YSc2MgC [P4/mmm] by r2SCAN meta-GGA → bulk modulus 81 GPa
Y2Ga3 [Cmcm] by r2SCAN meta-GGA → bulk modulus 77 GPa
CsPdTe [Pnma] by DFT (PBEsol) → bulk modulus 19 GPa
VSb2 [I4/mcm] by r2SCAN meta-GGA → bulk modulus 72 GPa